Simulation summary

We ran r²SCAN on AuPtMgBa2 [P4/nmm] and found that its plasma energy ħω_p is 3.06 eV, its root-mean-square Fermi velocity is 4.22 ×10⁵ m/s, its ρ·λ is 25.2 ×10⁻¹⁶ Ω m², its lowest plasma frequency ωp is 1.55 eV, its maximum plasma frequency is 3.59 eV and its figure of merit ρλ along the optimal transport axis is 19.0 ×10⁻¹⁶ Ω m².